Simulation summary

| Compound | Symmetry | Method | Result |
|---|---|---|---|
| CuBe4 | I-4 | r²SCAN | conventional cell volume 512.4 Å³; number of atoms in the cell 60; volume per atom 8.540 Å³ |
| Ta₂NiCl₁₂ | No. 2 | rVV10 | conventional cell volume (15 atoms) 355.7 Å³ |
| V₂La₂N₅ | No. 1 | r²SCAN | conventional cell volume 248.6 Å³; number of atoms in the cell 18; volume per atom 13.81 Å³ |
| Hf₃YSb₂ | No. 129 | r²SCAN | conventional cell volume 282.6 Å³; number of atoms in the cell 12; volume per atom 23.55 Å³ |
| HgSrBaAs₂ | No. 36 | r2SCAN0+SOC | conventional cell volume (Z = 4) 601.6 Å³ |
| GaBP₂ | No. 156 | r²SCAN | conventional cell volume 63.99 Å³; number of atoms in the cell 4 |
| In₉Ir₂Ba | No. 191 | r²SCAN | conventional cell volume (12 atoms) 298.6 Å³ |
| IrFe₂Cu₃O₆ | No. 12 | r²SCAN | conventional cell volume (Z = 2) 275.0 Å³ |
| Cu₅Au₆ | No. 71 | MACE-MPA-0 (machine-learned potential) | conventional cell volume 350.0 Å³; number of formula units Z 2; volume per atom 15.91 Å³ |
| TiNbSr₂O₆ | No. 123 | GGA-PBE | conventional cell volume 128.7 Å³; number of atoms in the cell 10 |
| AgRbCs₂Cl₄ | No. 63 | r2SCAN+rVV10 | conventional cell volume (Z = 4) 1136 Å³ |
| α-Ti | - | GFN1-xTB (tight binding) | conventional cell volume (2 atoms) 36.45 Å³; volume per atom 18.23 Å³ |
| antifluorite Li₂O | - | DFT-LDA | conventional cell volume (Z = 4) 94.71 Å³ |
| chalcopyrite ZnSiSb₂ | - | SevenNet-0+D3(BJ) (machine-learned potential) | conventional cell volume (16 atoms) 434.3 Å³ |
| Ga₂AlAg₃O₆ | No. 12 | HISS | conventional cell volume 276.7 Å³; number of formula units Z 2; volume per atom 11.53 Å³ |
| AlAsO₄ | No. 82 | MS-PBEl | conventional cell volume (12 atoms) 204.6 Å³ |
| Ba4SbBr5 | C2/m | HSE | conventional cell volume (Z = 2) 821.3 Å³ |
| Al₅In₂Sb₄As₃ | No. 160 | LC-ωPBE+SOC | conventional cell volume (hexagonal axes, Z = 3) 1126 Å³ |
| InAgSr₂P₂H₂ | No. 53 | r²SCAN | conventional cell volume (Z = 4) 628.2 Å³ |
| ZB GaAs | - | DFT-LDA | conventional cell volume (8 atoms) 180.2 Å³; volume per atom 22.52 Å³ |
| Dy₂O₃ | No. 60 | r²SCAN | conventional cell volume (Z = 4) 280.6 Å³; volume per atom 14.03 Å³ |
| Pt₈V₂Nb | No. 12 | r²SCAN | conventional cell volume 332.0 Å³; number of atoms in the cell 22 |
| ScAsTe | Pnma | r2SCAN+D4 | conventional cell volume 266.3 Å³; number of atoms in the cell 12 |
| Hf2SnS6 | P-3m1 | rev-vdW-DF2 | conventional cell volume (9 atoms) 200.9 Å³ |
| Rb2AuH5 | I4mm | HISS+SOC | conventional cell volume 317.8 Å³; number of formula units Z 2 |
| BeNbSi | No. 71 | r²SCAN | conventional cell volume 155.3 Å³; number of atoms in the cell 12 |
| rutile VO2 | P42/mnm | r²SCAN | conventional cell volume 58.34 Å³; number of atoms in the cell 6 |
| Na₂K₂H₄SeS₃ | No. 8 | GGA-PBE | conventional cell volume 529.1 Å³; number of formula units Z 2 |
| NaClF | I4/mmm | BEEF-vdW | conventional cell volume (12 atoms) 223.7 Å³ |
| Zr₂CrS₄ | No. 12 | r²SCAN | conventional cell volume (14 atoms) 270.6 Å³ |
| GaAlAg₂S₄ | No. 12 | GGA-PBEsol | conventional cell volume (16 atoms) 313.8 Å³; volume per atom 19.61 Å³ |
| Ga₂HgPdLa | No. 119 | HSE | conventional cell volume (Z = 2) 211.0 Å³ |